| Formula | Symmetry | Method | Result | expt. |
|---|---|---|---|---|
| Fe₂K₂NpO₆ | #8 | r2SCAN+U | distance to the convex hull 164 meV per atom; density 5.26 g/cm³ | - |
| BeKLuS₃ | #63 | r2SCAN | distance to the convex hull 43 meV per atom; cohesive energy 4.76 eV per atom; density 3.90 g/cm³ | - |
| CsTl3(SeO3)2 | P-3 | r2SCAN | distance to the convex hull 40 meV per atom; cohesive energy 3.46 eV per atom; density 6.42 g/cm³; DFT+SOC formation energy -1.000 eV per atom | - |
| TlSrMoF6 | P-31c | r2SCAN+U | distance to the convex hull 66 meV per atom; density 4.77 g/cm³; DFT+SOC formation energy -3.019 eV per atom | - |
| CsKNaSb | #164 | r2SCAN+rVV10 | distance to the convex hull 11 meV per atom; cohesive energy 1.98 eV per atom; density 3.24 g/cm³; DFT+SOC formation energy -0.578 eV per atom | - |
| GaSb | #136 | r2SCAN+rVV10 | distance to the convex hull 92 meV per atom; cohesive energy 3.03 eV per atom; density 5.29 g/cm³; DFT+SOC formation energy -0.114 eV per atom | GaSb (F-43m): cohesive energy = 2.96 eV per atom (heats of formation), formation enthalpy = -41.8 kJ/mol (298 K); GaSb (cubic, F-43m): density = 5.61 g/cm³ |
| Ba4B11O20F | Cmc21 | r2SCAN | distance to the convex hull 0.0 meV per atom; cohesive energy 6.62 eV per atom; density 3.83 g/cm³ | - |
| Ba₂Cu₂Cm₂Ti₂O₁₁ | #123 | r2SCAN+U | distance to the convex hull 11 meV per atom; density 8.03 g/cm³; net magnetic moment 0.00 μB per formula unit; DFT+SOC formation energy -2.892 eV per atom | - |
| As₄Ba₅Cd₂O₂ | #12 | r2SCAN+rVV10 | distance to the convex hull 0.0 meV per atom; cohesive energy 4.07 eV per atom; density 6.04 g/cm³ | - |
| BrIn₄S₅Tl | #11 | r2SCAN | distance to the convex hull 0.0 meV per atom; cohesive energy 3.31 eV per atom; density 5.45 g/cm³; DFT+SOC formation energy -0.772 eV per atom | - |
| AmNa₅NbP₄ | #9 | r2SCAN | distance to the convex hull 22 meV per atom; cohesive energy 3.26 eV per atom; density 3.56 g/cm³; DFT+SOC formation energy -0.746 eV per atom | - |
| NbO₇P₂ | #4 | r2SCAN | distance to the convex hull 16 meV per atom; cohesive energy 5.80 eV per atom; density 3.14 g/cm³ | - |